At the r2SCAN level, Li$_{2}$MnHf$_{2}$Se$_{6}$ [C2/m] shows a Mn quadrupolar coupling magnitude of 14.9 MHz, a maximum manganese nuclear quadrupole resonance (NQR) frequency of 4.44 MHz, a Hf-site V$_{zz}$ of -3.17 ×10²¹ V/m², an EFG asymmetry parameter η at the Hf site of 0.52, a Hf quadrupolar coupling magnitude of 258 MHz and a maximum hafnium nuclear quadrupole resonance (NQR) frequency of 53.7 MHz.

According to PBEsol, MoPt$_{7}$N$_{16}$ [P1] (pair in the close arrangement) (remark: doubtful: the moment doesn't fit the electron count, so bands are partly filled on this k-mesh) has a total spin magnetic moment of the cell of 1.839 μB and a largest on-site spin moment of 0.580 μB.

According to r2SCAN, LaGaOS2 [Pca21] has a DOS effective mass m$_{d}$* of the conduction band of 1.7 m_0, a N$_{c}$ at 300 K of 5.5e+19 per cm³, an energy offset of the second conduction band from the first of 0.35 eV, a hole effective mass of 1.4 m_0, a density of states effective mass of holes of 1.8 m_0 and an effective valence band density of states (300 K) of 6e+19 per cm³.

At the DD-RSH-CAM level, lime (CaO) ((111) in-plane biaxial strain of -0.8%) shows a calculated energy gap of 7.15 eV. As measured, unstrained CaO (NaCl type, Fm-3m) has a band gap of 7.0 eV (approximate value).

At the r2SCAN level, Y2IrPt3Ge4 [P-4m2] shows an imaginary dielectric function ε$_{2}$ (interband only) at 0.5 eV of 33, an imaginary dielectric function ε$_{2}$ (interband only) at 0.75 eV of 23, an imaginary dielectric function ε$_{2}$ (interband only) at 1 eV of 21, an imaginary dielectric function ε$_{2}$ (interband only) at 1.25 eV of 23, an imaginary dielectric function ε$_{2}$ (interband only) at 1.5 eV of 21 and an imaginary dielectric function ε$_{2}$ (interband only) at 2 eV of 16.

According to r2SCAN, TiFeSi$_{2}$ [Pbam] has an unscreened free-carrier plasma energy ħω_p of 1.42 eV, a smallest eigenvalue of the unscreened plasma frequency tensor of 1.08 eV, a ħω of the lowest plasmon of 20.17 eV, a solar absorptance at zero transmittance of 48 %, a luminous transmittance of a 10 nm thick film of 24 % and a bandwidth of hyperbolic dispersion of 0.00 eV.

According to r²SCAN+U+rVV10, AgVCl$_{5}$ [C2/c] has an average volume of silver atoms by Bader partitioning of 22.1 Å³, an average volume of vanadium atoms by Bader partitioning of 9.8 Å³ and an average volume of chlorine atoms by Bader partitioning of 33.0 Å³.

According to PBEsol+DMFT at 600 K, paramagnetic, MnVO$_{4}$ [Imma] has a largest unscreened (instantaneous) local moment along one axis within DMFT of 3.94 μB, a maximum persistent local magnetic moment along one axis in the paramagnetic state (DMFT) of 3.85 μB and a DMFT band gap in the paramagnetic phase of 1.24 eV.

According to r2SCAN, melilite-type Ba$_{2}$ZnGe$_{2}$OS$_{6}$ has an average linear coefficient of thermal expansion (CTE) at 100 K of 6.8 ppm/°C, an average linear coefficient of thermal expansion (CTE) at 200 K of 9.7 ppm/°C, an average linear coefficient of thermal expansion (CTE) at 300 K of 10.6 ppm/°C, an average linear coefficient of thermal expansion (CTE) at 400 K of 11.0 ppm/°C, an average linear coefficient of thermal expansion (CTE) at 500 K of 11.2 ppm/°C and an average linear coefficient of thermal expansion (CTE) at 700 K of 11.4 ppm/°C.

At the r2SCAN level, BaMgO$_{4}$ [C2] shows a formation energy from the elements of -1.79 eV per atom.

At the r²SCAN with HSE06 band edges level, a C-on-O substitution (C$_{O}$) in Zn$_{2}$AlO$_{2}$N [Cmc2$_{1}$] (remark: further charges may be stable) shows a (-/2-) defect level above the top of the valence band of 3.20 eV.

According to r2SCAN, KB5O7(OH)2 [P21/c] has an electron effective mass m$_{e}$* at 2° from a of 0.56 m_0, an electron effective mass m$_{e}$* along the b direction of 0.57 m_0 and an electron effective mass at 2° from the normal to the ab plane of 0.66 m_0.

According to r²SCAN+SOC, n-type conduction in BeP$_{2}$ (beryllium diphosphide) [C2/c] (remark: The undoped crystal's own electrons and holes change the coefficient by 10 μV/K or more up to 10¹⁸ per cm³ at 900 K, and the second set's often at heavier doping and lower temperature too. Those values hang on the gap, and on giving electrons and holes the same relaxation time. r2SCAN usually makes a gap too narrow. HSE06 gives these bands a gap of 1.53 eV) has a maximum PF/τ at 300 K of 14 ×10¹⁰ W/(m K² s), a maximum PF/τ at 600 K of 39 ×10¹⁰ W/(m K² s) and a maximum PF/τ at 900 K of 65 ×10¹⁰ W/(m K² s).

At the r2SCAN level, CaPd$_{3}$O$_{6}$ [Cmmm] (temperature: 300) shows a phonon thermal conductivity κ$_{ph}$ in the direction where it is highest, from the Boltzmann equation with r2SCAN at 300 K of 44.35 W/mK, an isotopically pure average lattice thermal conductivity at 300 K (r2SCAN, BTE) of 42.43 W/mK, a r2SCAN BTE 4ph share of heat-carrying phonon scattering at T = 300 K of 4.9 %, a phonon MFP at 50% of cumulative κ$_{L}$ at 300 K from the Boltzmann transport equation with r2SCAN of 156.0 nm, a κ$_{ph}$,a (300 K, r2SCAN BTE) of 41.97 W/mK and a lattice thermal conductivity along the b axis at 300 K (BTE, r2SCAN) of 35.06 W/mK.

According to HSE06, CaHfN2 [P4/nmm] has a calculated direct band gap of 2.863 eV and a median energy of optical transitions of 7.368 eV.

According to r2SCAN, NaPtIO$_{6}$ [P-31c] has a DOS effective mass m$_{d}$* of the conduction band of 8.8 m_0, a N$_{c}$ at 300 K of 6.6e+20 per cm³, an energy offset of the second conduction band from the first of 0.00 eV, a hole effective mass of 5.1 m_0, a density of states effective mass of holes of 14 m_0 and an effective valence band density of states (300 K) of 1.3e+21 per cm³.